First-principles data

CuHfVO5 in P21/c by DFT-r2SCAN => magnetic moment per formula unit 0.00 μB
BaSrRuHfO6 in F-43m by HSEsol (remark: another spin order may be lower) => magnetic moment 2.0 μB/formula unit
SrCo2Al5 in Immm by DFT-r2SCAN => net magnetic moment 0.00 μB per formula unit
CrGePO in P4/nmm by DFT-r2SCAN => total magnetic moment per formula unit 0.00 μB
NaScMnCl₆ in P312 by DFT (LDA) (remark: another spin order may be lower) => net moment per formula unit 5.00 μB
L11 PtAg by DFT-r2SCAN => total magnetic moment 0.00 μB/formula unit
SbSeOF₇ in P1 by r2SCAN+D4 => total magnetic moment 0.00 μB/formula unit
Fe7Co in I4/mmm by PBEsol+SOC => magnetic moment per formula unit 18.63 μB
iron orthoniobate in C2/m by r2SCAN+rVV10 => magnetic moment 0.00 μB/formula unit
Ga₁₂O₁₇ in C2/m by DFT-r2SCAN => total magnetic moment per formula unit 0.00 μB
PtSnGe in F4̄3m by DFT-PBEsol => net moment per formula unit 0.00 μB
Mg5Be7As8 in C2/m by r2SCAN+rVV10 => total spin moment 0.00 μB/formula unit